DFT results

KBa2Ag3Te6 (Pmmn); r2SCAN+rVV10, for the best-conducting or the mean polarisation; energy of the lowest plasmon for the best-conducting or the mean polarisation 1.97 eV
ZnScSe (P4/nmm); r2SCAN, for the best-conducting or the mean polarisation; energy of the lowest plasmon for the best-conducting or the mean polarisation 2.07 eV
Ba3Ge2N2 (P21/m); r2SCAN+rVV10, for the best-conducting or the mean polarisation (remark: above a zero of ε1 at 1.06 eV that is too damped to count); energy of the lowest plasmon for the best-conducting or the mean polarisation 10.55 eV
Co3Ga4 (Im-3m); r2SCAN, for the best-conducting or the mean polarisation (remark: above a zero of ε1 at 2.54 eV that is too damped to count); energy of the lowest plasmon for the best-conducting or the mean polarisation 16.72 eV
CsCl-type terbium antimonide; r2SCAN, for the best-conducting or the mean polarisation (remark: above a zero of ε1 at 1.61 eV that is too damped to count); energy of the lowest plasmon for the best-conducting or the mean polarisation 15.39 eV